Compound & Space group & Functional & Density ρ [g/cc] & Formation energy ΔEcp relative to the most competing phases [meV/atom] & E_coh [eV/atom] \\
\hline
InSe3 & P1 & r²SCAN & 4.78 & 56 & 2.87 \\